Computed values

W3Ge2Si4 (#12) by MACE-MPA-0 (machine-learned potential) => cell volume V 253.4 Å³, number of formula units Z 2, volume per atom 14.08 Å³
Ba2Y2ZrTiN6 (#5) by HSEsol => cell volume V 385.2 Å³, number of formula units Z 2
MgZn2Se2Te (#44) by PET-OMat-S (machine-learned potential) => cell volume V (12 atoms) 321.0 Å³
LaCoSi (#129) by DFT (r2SCAN) => cell volume V (6 atoms) 121.4 Å³, volume per atom 20.23 Å³
CdSb4Se7 (#164) by r2SCAN+rVV10 => cell volume V (12 atoms) 317.3 Å³, volume per atom 26.44 Å³
La2GaO2Cl (#63) by r2SCAN+rVV10 => cell volume V 487.0 Å³, number of atoms in the cell 24
CaPdRuGe2 (#119) by DFT (r2SCAN) => cell volume V (Z = 2) 182.0 Å³, volume per atom 18.20 Å³
SrLaOs2Ir2Si4 (#115) by DFT (r2SCAN) => cell volume V (Z = 1) 179.8 Å³
Na2Tl4SCl4 (P4/mnc) by r2SCAN+rVV10 => cell volume V 589.2 Å³, number of formula units Z 2
Rb3Ag2AuCl6 (#12) by DFT (r2SCAN) => cell volume V 1017 Å³, number of formula units Z 2
NbWGeSi3 (#99) by DFT (r2SCAN) => cell volume V (6 atoms) 86.22 Å³
InScO3 (#155) by DFT (PBE) => cell volume V (hexagonal axes, 30 atoms) 379.4 Å³, volume per atom 12.65 Å³
LaLuCu2O4 (#164) by SevenNet-l3i5 (machine-learned potential) => cell volume V 132.1 Å³, number of formula units Z 1
γ-Ti3O5 (#15) by DFT (r2SCAN) => cell volume V (32 atoms) 340.0 Å³
Ga4SbP3 (Amm2) by r2SCAN+rVV10 => cell volume V 352.8 Å³, number of atoms in the cell 16
La3Ni5Ge (#74) by DFT (PBE) => cell volume V (36 atoms) 667.4 Å³
Sc4FeRu3 (#229) by MS0 (remark: doubtful) => cell volume V (Z = 2) 268.9 Å³
CaMgPdGe2 (#119) by DFT (r2SCAN) => cell volume V (10 atoms) 195.3 Å³
SrGa2Te4 (#66) by DFT (LDA) => cell volume V 864.6 Å³, number of atoms in the cell 28
La3UAs4 (#221) by DFT (r2SCAN) => cell volume V (Z = 1) 231.1 Å³
In5AlAs3Sb3 (P3m1) by DFT (r2SCAN) => cell volume V 370.0 Å³, number of atoms in the cell 12
CaSiF6 (#148) by r2SCAN0 => cell volume V (hexagonal axes, Z = 3) 333.6 Å³, volume per atom 13.90 Å³
Ga5SbSe4Te5 (#8) by MACE-MPA-0 (machine-learned potential) (remark: doubtful: it relaxed to a cell whose proportions differ from the given one's by over 8%) => cell volume V (Z = 2) 904.5 Å³
La2SiO5 (P21/c) by DFT (r2SCAN) => cell volume V (32 atoms) 469.1 Å³
La3FeO7 (Cmcm) by r2SCAN+U => cell volume V (Z = 4) 618.6 Å³
Sr3InN3 (#176) by DFT (PBEsol) => cell volume V (Z = 2) 279.8 Å³
SiSCl2 (#33) by SCAN => cell volume V 433.1 Å³, number of atoms in the cell 16
Cs2Al2Si3O10 (#43) by DFT (r2SCAN) => cell volume V 2234 Å³, number of formula units Z 8, volume per atom 16.43 Å³
BiGaO3 (R3c) by r2SCANh => cell volume V (hexagonal axes, 30 atoms) 361.2 Å³
Mg2Ge (#194) by SevenNet-0 (machine-learned potential) => cell volume V 118.1 Å³, number of formula units Z 2
CaV2TcO8 (#12) by hybrid DFT (HSE06) => cell volume V (24 atoms) 333.4 Å³
HfNi3B2 (#191) by DFT (r2SCAN) => cell volume V (Z = 1) 61.98 Å³